* Sr2HfTiO6 (space group C2/m): GGA-PBE cell volume V (20 atoms) 261.2 Å³
* L12 Pd3Sn (space group Pm-3m, No. 221): LDA cell volume V 61.23 Å³, number of formula units Z 1
* Ga4Al4N2As5P (space group Cm, No. 8): GFN1-xTB (tight binding) volume of the unit cell 623.1 Å³, number of formula units Z 2
* RuCoIrNiSi8 (space group Pmm2, No. 25): r²SCAN volume of the unit cell 166.2 Å³, number of formula units Z 1
* HfTiNb6 (space group Cmmm, No. 65): r²SCAN cell volume V 292.8 Å³, number of atoms in the cell 16
* SrPbGeSe4 (space group Ama2): PET-OMAD-S (machine-learned potential) unit cell volume 778.8 Å³, number of formula units Z 4, volume per atom 27.81 Å³
* RbMgUBr6 (space group P-31c): r2SCAN+U cell volume V (18 atoms) 691.7 Å³
* Sr2MgNpS5 (space group Cmc21, No. 36): r²SCAN volume of the unit cell (36 atoms) 879.5 Å³, volume per atom 24.43 Å³
* Ba3Ca (space group Pm-3m, No. 221): MACE-MPA-0 (machine-learned potential) volume of the conventional unit cell 231.7 Å³, number of atoms in the cell 4
* FrLuO2 (space group P63/mmc, No. 194): r2SCAN+D3(BJ)-ATM cell volume (8 atoms) 146.4 Å³
* Hf3C2F (space group P-3m1): HSE12s+SOC unit-cell volume (6 atoms) 79.77 Å³
* Mo2Ga5 (space group P4/mbm, No. 127): GGA-PBE conventional cell volume 228.3 Å³, number of atoms in the cell 14